First-principles data

r2SCAN meta-GGA gives Ga$_{3}$RhHf$_{4}$ (#25) a colour CIELAB (L*) of 76, a colour CIELAB (a*) of 4, a colour CIELAB (b*) of 3 and a colour CIELAB (C*) of 5.
r2SCAN meta-GGA gives In$_{2}$AuPd$_{6}$ (#12) a colour CIELAB (L*) of 81, a colour CIELAB (a*) of 1, a colour CIELAB (b*) of 7 and a colour CIELAB (C*) of 7.
r2SCAN meta-GGA predicts that CoHfAs (#62) has a colour CIELAB (L*) of 75, a colour CIELAB (a*) of 3, a colour CIELAB (b*) of 1 and a colour CIELAB (C*) of 3.
r2SCAN meta-GGA predicts that SnNi$_{2}$Ca$_{2}$ (#15) has a colour CIELAB (L*) of 79, a colour CIELAB (a*) of -1, a colour CIELAB (b*) of 8 and a colour CIELAB (C*) of 8.
r2SCAN meta-GGA gives Al$_{4}$Ag$_{9}$Mg$_{2}$ (#164) a colour CIELAB (L*) of 83, a colour CIELAB (a*) of -1, a colour CIELAB (b*) of -2 and a colour CIELAB (C*) of 3.
r2SCAN meta-GGA predicts that MgAgGa2 (I4/mmm) has a colour CIELAB (L*) of 93, a colour CIELAB (a*) of 0.00, a colour CIELAB (b*) of 0.00 and a colour CIELAB (C*) of 0.00.
r2SCAN meta-GGA gives Al$_{4}$RhLa (#63) a colour CIELAB (L*) of 81, a colour CIELAB (a*) of -2, a colour CIELAB (b*) of 4 and a colour CIELAB (C*) of 5.
r2SCAN meta-GGA predicts that GaNi$_{2}$Ge$_{3}$ (#20) has a colour CIELAB (L*) of 79, a colour CIELAB (a*) of 1, a colour CIELAB (b*) of -2 and a colour CIELAB (C*) of 2.
r2SCAN meta-GGA gives Ti3Zn (Pm-3n) a colour CIELAB (L*) of 84, a colour CIELAB (a*) of -1, a colour CIELAB (b*) of 5 and a colour CIELAB (C*) of 5.
r2SCAN meta-GGA predicts that GaV$_{8}$C$_{4}$ (#12) has a colour CIELAB (L*) of 78, a colour CIELAB (a*) of 1, a colour CIELAB (b*) of 0.00 and a colour CIELAB (C*) of 1.
r2SCAN meta-GGA predicts that Sc2Cu2Ga3 (Cmcm) has a colour CIELAB (L*) of 79, a colour CIELAB (a*) of -3, a colour CIELAB (b*) of 11 and a colour CIELAB (C*) of 12.
r2SCAN meta-GGA gives RuNbTa$_{6}$ (#139) a colour CIELAB (L*) of 80, a colour CIELAB (a*) of 0.00, a colour CIELAB (b*) of 2 and a colour CIELAB (C*) of 2.
r2SCAN meta-GGA predicts that Y2Cu3AgGa4 (P-4m2) has a colour CIELAB (L*) of 79, a colour CIELAB (a*) of 9, a colour CIELAB (b*) of 7 and a colour CIELAB (C*) of 11.
r2SCAN meta-GGA gives FeNi5Pt2 (I4/mmm) a colour CIELAB (L*) of 87, a colour CIELAB (a*) of -1, a colour CIELAB (b*) of 4 and a colour CIELAB (C*) of 4.
r²SCAN+rVV10 gives InTeS2 (R-3m) a colour CIELAB (L*) of 62, a colour CIELAB (a*) of 13, a colour CIELAB (b*) of 11 and a colour CIELAB (C*) of 17.
r2SCAN meta-GGA gives Ba2MgZn3Ga4 (P-4m2) a colour CIELAB (L*) of 77, a colour CIELAB (a*) of -1, a colour CIELAB (b*) of -2 and a colour CIELAB (C*) of 2.
r2SCAN meta-GGA gives CaLaPt4Sn2 (P-6m2) a colour CIELAB (L*) of 73, a colour CIELAB (a*) of 4, a colour CIELAB (b*) of 7 and a colour CIELAB (C*) of 8.
r2SCAN meta-GGA predicts that Sn$_{3}$AgPt$_{4}$Ba$_{2}$ (#115) has a colour CIELAB (L*) of 78, a colour CIELAB (a*) of 1, a colour CIELAB (b*) of 13 and a colour CIELAB (C*) of 13.
r2SCAN meta-GGA gives Pt$_{4}$RhNb (#65) a colour CIELAB (L*) of 84, a colour CIELAB (a*) of -1, a colour CIELAB (b*) of -1 and a colour CIELAB (C*) of 2.
r²SCAN+rVV10 gives La$_{6}$Si$_{2}$BiTe$_{3}$ (#12) a colour CIELAB (L*) of 65, a colour CIELAB (a*) of -2, a colour CIELAB (b*) of -3 and a colour CIELAB (C*) of 3.
r2SCAN meta-GGA predicts that Ti2TaRh3 (P4/mmm) has a colour CIELAB (L*) of 78, a colour CIELAB (a*) of 0.00, a colour CIELAB (b*) of 2 and a colour CIELAB (C*) of 2.
r2SCAN meta-GGA predicts that Sc2NiZn (P4/mmm) has a colour CIELAB (L*) of 67, a colour CIELAB (a*) of -1, a colour CIELAB (b*) of -5 and a colour CIELAB (C*) of 5.
r2SCAN meta-GGA gives Zr$_{8}$CN$_{2}$ (#12) a colour CIELAB (L*) of 76, a colour CIELAB (a*) of -1, a colour CIELAB (b*) of 3 and a colour CIELAB (C*) of 3.
r2SCAN meta-GGA gives Ca5Pt2Sn (I4/mcm) a colour CIELAB (L*) of 76, a colour CIELAB (a*) of 4, a colour CIELAB (b*) of 2 and a colour CIELAB (C*) of 4.